Simulation summary

BeCd3Te3S in Cm by PET-MAD-S 1.6 (machine-learned potential) => unit cell volume (16 atoms) 461.3 Å³
SnGeSe4 in C2 by MACE-MPA-0 (machine-learned potential) => unit cell volume 371.0 Å³, number of formula units Z 2
LaV3O6 in C2221 by r2SCAN+U => unit cell volume 922.4 Å³, number of formula units Z 8
ordered Ba0.5Ca0.5GeO3 in Fm-3m by rigid-ion Morse (force field) => unit cell volume 452.3 Å³, number of atoms in the cell 40
Ba4SrAu2O8 in I4/mmm by r²SCAN => unit cell volume 511.2 Å³, number of formula units Z 2
NaLiO2 in P-6m2 by LDA => unit cell volume 41.56 Å³, number of formula units Z 1
TiCoPtCu in F-43m by r²SCAN => unit cell volume 208.7 Å³, number of formula units Z 4, volume per atom 13.05 Å³
Na3Cu3Mn2O10 in Cm by r2SCAN+U => unit cell volume (36 atoms) 403.2 Å³
Ag2InGaTe4 in Fmm2 by r2SCAN+D4 => unit cell volume 1019 Å³, number of formula units Z 4
orthorhombic NiGe in Pnma by GGA-PBEsol => unit cell volume (8 atoms) 105.0 Å³
ordered RbCuS0.5Se0.5 in Amm2 by GGA-PBEsol => unit cell volume 368.4 Å³, number of atoms in the cell 12
AgCu3Cl4 in I-42m by HSEsol => unit cell volume (Z = 2) 329.4 Å³
Sn2MnTe2F2 in P-4m2 by HSE => unit cell volume 167.0 Å³, number of formula units Z 1
BaSrSn2 in Cmcm by r²SCAN => unit cell volume (16 atoms) 592.5 Å³
pyrite-type MnTe2 in Pa-3 by LAK => unit cell volume (Z = 4) 362.8 Å³
Cs2GeSe2S in C2/m by r2SCAN+rVV10 => unit cell volume (24 atoms) 864.2 Å³, volume per atom 36.01 Å³
InSeBr in P63mc by PBEsol+D3 => unit cell volume (6 atoms) 161.9 Å³, volume per atom 26.98 Å³
K2NiF4-type Ca2SiO4 by r²SCAN => unit cell volume 148.9 Å³, number of formula units Z 2
Ca4Cl5F3 in Pm by GGA-PBEsol => unit cell volume (Z = 1) 230.4 Å³
Al2GaPAs2 in Imm2 by GGA-PBEsol => unit cell volume (Z = 2) 263.6 Å³
Ga4Te5Se in Cm by vdW-DF2 => unit cell volume 706.2 Å³, number of formula units Z 2
Ba3SrO4 in Pm-3m by HSE => unit cell volume 162.0 Å³, number of formula units Z 1
HfZr2S3Te3 in Cm by vdW-DF3-opt1 => unit cell volume 469.1 Å³, number of atoms in the cell 18
V3Si in P4/mmm by BEEF-vdW => unit cell volume (4 atoms) 52.70 Å³